{"formula": "Tl4PbBi3", "sg": "No. 123", "xc": "r2SCAN", "net moment [μB/atom]": 0.00}
{"formula": "Ni6SnTe2", "sg": "No. 107", "xc": "r2SCAN", "shear modulus [GPa]": 51, "Young's modulus [GPa]": 134}
{"formula": "R-3m yttrium oxyfluoride (0001)/P21/c lanthanum tantalate (011) interface", "xc": "r2SCAN+rVV10", "work of separation [J/m²]": 0.790, "shortest distance across [Å]": 2.10, "interface dipole [eV]": -0.484}
{"formula": "Y2PdGa", "sg": "No. 225", "case": "neutral palladium-on-gallium antisite, 32-site supercell", "xc": "r2SCAN", "density of states within about 0.4 eV of the Fermi level [states/eV per atom]": 0.552}
{"formula": "FeIrO5", "sg": "No. 2", "xc": "HSE06", "theoretical band gap [eV]": 0.00}
{"formula": "Mg4La2NiAu", "sg": "No. 38", "case": "(110) face, t_film = 9.7 Å", "xc": "HSE06", "remark": "doubtful: it includes the strain energy of another functional's geometry", "surface energy [J/m2]": 1.14}
{"formula": "NbPt6Zn", "sg": "No. 123", "xc": "r2SCAN", "unscreened plasma energy of free electrons [eV]": 3.40, "least unscreened plasma energy over polarisations [eV]": 3.30, "sunlight absorbed by an opaque piece [%]": 38, "daylight through a 10 nm film [%]": 10, "width of hyperbolic range [eV]": 0.00, "mean interband ε2 from 800 to 2500 nm": 42}
{"formula": "CaCuGe3", "sg": "No. 10", "xc": "r2SCAN", "reflectance (450 nm) [%]": 54, "reflectance (550 nm) [%]": 55, "reflectance (633 nm) [%]": 54, "reflectance (650 nm) [%]": 54}
{"formula": "Ga2AlBP4", "sg": "No. 160", "xc": "HSE06", "theoretical band gap [eV]": 1.65}
{"formula": "Hf4AgSnN2", "sg": "P-6m2", "xc": "HSE06", "remark": "doubtful: it includes the strain energy of another functional's geometry", "energy of formation [eV/atom]": -0.97}
{"formula": "Y3PTe2", "sg": "No. 12", "xc": "HSE06", "theoretical band gap with spin-orbit coupling [eV]": 0.00}
{"formula": "ScTa(PO4)2(SO4)", "sg": "No. 9", "xc": "r2SCAN", "electrons per atom (filled shells, Sc 3d)": 1.1, "band centre from the valence band top (filled shells, Sc 3d) [eV]": -3.74, "electrons per atom (filled shells, Ta 5d)": 2.4, "band centre from the valence band top (filled shells, Ta 5d) [eV]": -5.11, "electrons per atom (filled shells, P 3p)": 1.0, "band centre from the valence band top (filled shells, P 3p) [eV]": -5.13}